Within the study of adsorption in HSE06 (starting from r2SCAN's structures), the OsW₂Ta₃(010) surface in Cmmm is found to have a DFT-HSE06 adsorption energy of atomic oxygen of -2.153 eV. Al₂Cu₂RhNiHf₂ in P4̄m2 was studied in r2SCAN, where its bare Drude plasma energy equals 3.85 eV, its lowest unscreened intraband plasma energy over electric-field directions equals 3.77 eV, its lowest-energy plasmon equals 16.21 eV, its localised surface plasmon Q factor (−ε1/ε2) for 633 nm light equals 0.02, its percentage of solar radiation absorbed by an opaque slab equals 47 % and its visible light transmittance of a 10 nm film equals 37 %.